First-principles data

AlYAg2 (Fm-3m)
functional: r²SCAN
density of electronic states g(E) within roughly 0.4 eV on either side of the Fermi level: 0.371 states/eV per atom

trigonal Mg3Si2O5(OH)4 (P31m), conduction electrons
functional: r2SCAN with spin–orbit coupling
600 K Seebeck coefficient when doped to 1e+18 carriers per cubic centimeter: -498 uV/K
600 K Seebeck coefficient when doped to 1e+19 carriers per cubic centimeter: -302 uV/K
600 K Seebeck coefficient when doped to 1e+20 carriers per cubic centimeter: -128 uV/K

cubic LaTi2Al20 (Fd-3m)
functional: revTPSS
E_f: -0.25 eV atom⁻¹

orthorhombic CuVS3 (Pmn2_1)
functional: r²SCAN
G: 10 GPa
Young's modulus of elasticity: 26 GPa

rhombohedral Ca3Au4 (R-3)
functional: r²SCAN
mean atomic volume: 23.2 Å³/atom

rhombohedral Ca2NiZn (R3m)
functional: r2SCAN+rVV10
ρλ along the worst axis: 15.9 ×10⁻¹⁶ Ω m²

monoclinic AgHfPO5 (C2/c)
functional: HSE
calculated energy gap: 4.62 eV

monoclinic Li3TaO4 (lithium orthotantalate) (P2/c)
functional: r²SCAN
square root of the a-axis mean-square displacement of O at 298 K: 0.079 angstrom
√⟨u_b²⟩ of O at 298 K: 0.079 angstrom
root mean square atomic displacement (O, ∥ c, 298 K): 0.078 angstrom

Ge5RuO12 (Cmmm)
functional: r²SCAN
B0: 254 GPa

hexagonal VS (vanadium monosulfide) (P6_3/mmc), (10-12) surface plane, terminated by S over 2 V, from the bulk band edges
functional: r²SCAN
E_vac − E_CBM: 3.05 eV

Sr2Ni4SnGe3 (P-4m2)
functional: r²SCAN
average Sr Bader charge: 1.36 e
average Ni Bader charge: -0.40 e
average Sn Bader charge: 0.08 e
average Ge Bader charge: -0.39 e

wurtzite-derived Zn3MoN4
functional: r²SCAN
temperature coefficient of the valence band edge at 300 K (fixed lattice): 0.19 meV/K
zero-point shift ΔE_VBM without lattice expansion: 112 meV
valence band edge shift at 300 K (fixed lattice): 146 meV

trigonal Mn4Au2CN (P-3m1)
functional: r²SCAN
unscreened plasma frequency: 3.05 eV
rms electron group velocity at EF: 3.70 ×10⁵ m/s
bulk resistivity × electron mean free path: 22.1 ×10⁻¹⁶ Ω m²
lowest free-carrier plasma energy: 2.22 eV
max. plasma freq.: 3.39 eV
product of bulk resistivity and mean free path (ρ0λ) along the optimal axis: 18.1 ×10⁻¹⁶ Ω m²

monoclinic UNpZr2N4 (P2/m)
functional: r²SCAN
calculated Eg^SOC: 0.00 eV

LuHfH4 (P4/mmm)
functional: r²SCAN
interband contribution to ε2 at 0.5 eV: 38
interband contribution to ε2 at 0.75 eV: 24
interband contribution to ε2 at 1 eV: 15
interband contribution to ε2 at 1.25 eV: 14
interband contribution to ε2 at 1.5 eV: 14
interband contribution to ε2 at 2 eV: 11

rhombohedral Y3Ag3HfSe8 (R-3m)
functional: r2SCAN+rVV10
4d-projected electron count per Ag site in the occupied bands: 9.9
occupied Ag 4d band center relative to the valence band maximum: -3.09 eV
4d-projected electron count per Y site in the occupied bands: 1.8
5d-projected electron count per Hf site in the occupied bands: 2.5
4p-projected electron count per Se site in the occupied bands: 4.7
occupied Se 4p band center relative to the valence band maximum: -2.54 eV